DFT results

Compound, Space group, Theory, Result
CrPd4PtP, No. 123, r2SCAN, average QTAIM atomic volume of Cr 10.6 Å^3; average QTAIM atomic volume of Pd 15.7 Å^3; average QTAIM atomic volume of Pt 19.0 Å^3; average QTAIM atomic volume of P 12.1 Å^3
Ta4W2Ga3C3, No. 15, r2SCAN, average QTAIM atomic volume of Ta 13.4 Å^3; average QTAIM atomic volume of W 14.8 Å^3; average QTAIM atomic volume of Ga 17.3 Å^3; average QTAIM atomic volume of C 10.2 Å^3
Sc2NiIr, No. 225, r2SCAN, average QTAIM atomic volume of Sc 10.1 Å^3; average QTAIM atomic volume of Ni 17.5 Å^3; average QTAIM atomic volume of Ir 27.0 Å^3
MgHf3Pd4, No. 123, r2SCAN, average QTAIM atomic volume of Mg 5.8 Å^3; average QTAIM atomic volume of Hf 14.0 Å^3; average QTAIM atomic volume of Pd 23.5 Å^3
C4H7I2NS2, No. 9, r2SCAN+rVV10, average QTAIM atomic volume of C 8.8 Å^3; average QTAIM atomic volume of H 6.1 Å^3; average QTAIM atomic volume of N 10.5 Å^3; average QTAIM atomic volume of S 27.4 Å^3; average QTAIM atomic volume of I 45.8 Å^3
NaIn2PuBr6, No. 146, r2SCAN+U, average QTAIM atomic volume of Na 9.8 Å^3; average QTAIM atomic volume of In 35.3 Å^3; average QTAIM atomic volume of Pu 21.5 Å^3; average QTAIM atomic volume of Br 42.3 Å^3
Ag2VO(P2O7), No. 14, r2SCAN+U, average QTAIM atomic volume of Ag 19.8 Å^3; average QTAIM atomic volume of V 7.3 Å^3; average QTAIM atomic volume of P 2.8 Å^3; average QTAIM atomic volume of O 13.8 Å^3
MnCr2Se2S2, No. 216, r2SCAN, average QTAIM atomic volume of Mn 14.7 Å^3; average QTAIM atomic volume of Cr 10.3 Å^3; average QTAIM atomic volume of Se 27.2 Å^3; average QTAIM atomic volume of S 25.0 Å^3
C15H14INO, No. 4, r2SCAN+rVV10, average QTAIM atomic volume of C 10.0 Å^3; average QTAIM atomic volume of H 6.5 Å^3; average QTAIM atomic volume of O 14.7 Å^3; average QTAIM atomic volume of N 10.9 Å^3; average QTAIM atomic volume of I 44.6 Å^3
ScZn2Ga, P4/mmm, r2SCAN, average QTAIM atomic volume of Sc 11.2 Å^3; average QTAIM atomic volume of Zn 17.3 Å^3; average QTAIM atomic volume of Ga 19.9 Å^3
Ni2ZnSi, No. 225, r2SCAN, average QTAIM atomic volume of Ni 11.2 Å^3; average QTAIM atomic volume of Zn 9.9 Å^3; average QTAIM atomic volume of Si 12.1 Å^3
Ba2Ag(PO4)2, No. 12, r2SCAN, average QTAIM atomic volume of Ag 20.2 Å^3; average QTAIM atomic volume of Ba 24.8 Å^3; average QTAIM atomic volume of P 2.9 Å^3; average QTAIM atomic volume of O 16.3 Å^3
Ga3Bi, No. 194, r2SCAN, average QTAIM atomic volume of Ga 20.0 Å^3; average QTAIM atomic volume of Bi 31.3 Å^3
NaCrCl4, No. 15, r2SCAN+U+rVV10, average QTAIM atomic volume of Na 8.9 Å^3; average QTAIM atomic volume of Cr 9.1 Å^3; average QTAIM atomic volume of Cl 30.5 Å^3
Ba3MgGa3, P63/mmc, r2SCAN, average QTAIM atomic volume of Ba 32.2 Å^3; average QTAIM atomic volume of Mg 29.2 Å^3; average QTAIM atomic volume of Ga 36.8 Å^3
MoO3, No. 176, r2SCAN, average QTAIM atomic volume of Mo 9.5 Å^3; average QTAIM atomic volume of O 15.4 Å^3
Rb3Nd2HoTe6, C2/m, r2SCAN+rVV10, average QTAIM atomic volume of Rb 29.8 Å^3; average QTAIM atomic volume of Nd 21.6 Å^3; average QTAIM atomic volume of Ho 17.8 Å^3; average QTAIM atomic volume of Te 51.0 Å^3
Na3GaH6, No. 36, r2SCAN, average QTAIM atomic volume of Na 10.9 Å^3; average QTAIM atomic volume of Ga 17.5 Å^3; average QTAIM atomic volume of H 16.4 Å^3
HgCd2O3, No. 44, r2SCAN, average QTAIM atomic volume of Hg 22.1 Å^3; average QTAIM atomic volume of Cd 17.6 Å^3; average QTAIM atomic volume of O 14.5 Å^3
Mg2Ni5AlB2, No. 127, r2SCAN, average QTAIM atomic volume of Mg 5.1 Å^3; average QTAIM atomic volume of Ni 14.8 Å^3; average QTAIM atomic volume of Al 7.5 Å^3; average QTAIM atomic volume of B 8.7 Å^3
Gd2Re2C3, C2/m, r2SCAN, average QTAIM atomic volume of Gd 16.0 Å^3; average QTAIM atomic volume of Re 17.4 Å^3; average QTAIM atomic volume of C 11.6 Å^3
In3WO7, No. 1, r2SCAN+U, average QTAIM atomic volume of In 12.0 Å^3; average QTAIM atomic volume of W 9.9 Å^3; average QTAIM atomic volume of O 12.6 Å^3
Mn5Rh6Zn, Immm, r2SCAN, average QTAIM atomic volume of Mn 10.3 Å^3; average QTAIM atomic volume of Rh 17.2 Å^3; average QTAIM atomic volume of Zn 11.0 Å^3
C14H14Fe2O8Se, No. 2, r2SCAN+rVV10, average QTAIM atomic volume of Fe 9.3 Å^3; average QTAIM atomic volume of H 6.4 Å^3; average QTAIM atomic volume of C 8.6 Å^3; average QTAIM atomic volume of O 17.8 Å^3; average QTAIM atomic volume of Se 27.1 Å^3